Simulation summary

Within GGA-PBE, BaTa3Te3 (barium tantalum telluride) (P6_3/m) is found to have a total magnetization of 0.00 μB per formula unit.
LaB9 (P-3m1) was studied in r2SCAN meta-GGA, where its magnetic moment equals 0.00 μB per formula unit.